Simulation summary

Q: What does r2SCAN+SOC give for VTe2 (vanadium ditelluride) (P-3m1, trigonal) (+3.6% shear strain between [1-100] and [0001])?
A: The magnitude of the largest atomic orbital magnetic moment is 0.022 μ_B.